Cd3SnTe4 [I4/mmm]; PET-OMAD-S (machine-learned potential); unit cell volume 888.4 Å³; number of atoms in the cell 32
Zr2V2GeSi [P4mm]; GGA-PBE; unit cell volume 100.3 Å³; number of formula units Z 1
Ti2TaNbRu2Al10 [I4/mmm]; GGA-PBEsol; unit cell volume 484.9 Å³; number of atoms in the cell 32
corundum-type Ir2O3; r²SCAN; unit cell volume (hexagonal axes, Z = 6) 330.0 Å³; volume per atom 11.00 Å³